DFT results

Calculations on Sr2Rh4PtB4 (Fmmm) with DFT-r2SCAN yield a spectral width of the indefinite-permittivity range of 0.00 eV and an average interband ε₂ between 800 and 2500 nm of 26.

With MEAM (force field), we obtain for a (001) slab of TiV (P4/nmm, #129) (thickness t = 12.9 Å) a surface energy γ of 2.9 J/m2.

Calculations on ordered Ba0.5Ca0.5PtZn (P-3m1, #164) with DFT-r2SCAN yield a DOS at E_F of 0.35 per eV per atom.

Calculations on interstitial Sn in rutile O2Sn (P4_2/mnm, #136) with r2SCAN with HSE06 band edges (remark: further charges may be stable) yield a (4+/3+) thermodynamic transition level above the valence band edge of 2.48 eV, a (4+/3+) thermodynamic transition level below the conduction band edge of 0.36 eV and a (+/0) thermodynamic transition level above the valence band edge of 2.82 eV.

Calculations on Lu15O24Sc (C2, #5) with DFT-r2SCAN yield a dimensionless Fröhlich coupling strength for electrons of 1.69, an e⁻ polaron binding energy of 122 meV, a polaron-renormalized electron effective mass of 0.63 m_e, a Fröhlich electron-phonon coupling parameter for holes of 4.30, a hole polaron binding energy of 323 meV and a polaronic hole mass of 9.7 m_e.

Calculations on Co4Ti5W (P4/mmm, #123) with DFT-r2SCAN (remark: doubtful: the cells may be in different spin or electronic states, so their differences needn't come from the stated change) yield a ρ of 8.086 g cm⁻³, an average nearest-neighbor distance of 2.582 Å, a unit-cell edge length c of 14.73 Å and a W-site bond length averaged over the 14 nearest neighbours of 2.845 Å.

With DFT-r2SCAN, we obtain for the V 2p XPS peak of AsMnV (P4/nmm, #129) (reference: vanadium, in space group 229) a Fermi-level-referenced binding energy (BE) of 512.68 eV, a core-level shift of 0.58 eV, a core-level shift in the initial-state approximation of 0.62 eV and a screening correction to the initial-state core-level shift of -0.03 eV.

With r2SCAN+rVV10, we obtain for C23H30O9 (P1, #1) an elastic stiffness constant C44 of 5.7 GPa, an elastic stiffness constant C55 of 5.9 GPa, an elastic stiffness constant C66 of 3.5 GPa, an elastic stiffness constant C14 of -1.4 GPa, an elastic stiffness constant C15 of 1.6 GPa and an elastic stiffness constant C16 of -3.5 GPa.

Calculations on Li2Sn5 (P4/mbm, #127) with DFT-r2SCAN yield an electric field gradient V_zz at Li of -0.03 ×10²¹ V/m².

Calculations on a (11-1) slab of CdCu2GeSe2Te2 (C2, #5) (Ge-terminated, with CdTeSe beneath, from the bulk band edges) with r2SCAN+rVV10 yield a surface electron affinity of 4.9 eV.

With r2SCAN+rVV10 with HSE06 band edges, we obtain for a substitutional Sb impurity at the Ge site in gamma-GeSe4Sr2 (defect formation energy minimized over growth conditions) a ΔH_f (E_F = E_VBM + E_g/2) of 0.90 eV.

With EAM (force field), we obtain for NiPt5Fe2 (I4/mmm) a lowest optical-branch frequency at the BZ center (negative for an imaginary mode) of 60.20 cm-1.